According to HSE (33% exact exchange) defect energies in mass action, (P, S)-codoped ZnTe (10^18.9 and 10^17.5 cm⁻³, respectively) grown at 900 °C and an anion share of 0.5 has a log₁₀(p/cm⁻³) of 18.90, a base-10 logarithm of the compensating charge per cubic centimeter of 14.93 and a thermodynamic supersaturation of -0.0783 eV.
At the VASP (PBEsol) level, SnSe grown in a hydrogen ambient (10^0 bar, 500 °C, anion share 1) with Li at a doping level of 10^19 cm⁻³ shows a log₁₀(p/cm⁻³) of 20.11, an acceptor level measured from the valence-band edge of 0.00087 eV, a log₁₀ solid solubility (cm⁻³) of 20.44 and a thermodynamic supersaturation of -0.311 eV.